Simulation summary

## orthorhombic NaTiCl$_4$ (Fmmm)
r2SCAN results
unit-cell volume (Z = 8): 1253 Å³

## orthorhombic Ni$_2$CuAl$_3$ (Cmmm)
PBEsol results
unit cell volume: 144.7 Å³
number of formula units Z: 2

## BaCuSb (P-6m2)
r2SCAN+rVV10 results
unit cell volume (Z = 1): 86.01 Å³
volume per atom: 28.67 Å³

## trigonal Hf$_2$SnS$_2$Se$_4$ (P3m1)
r2SCAN+D3(BJ)-ATM results
volume of the conventional unit cell: 222.8 Å³
number of atoms in the cell: 9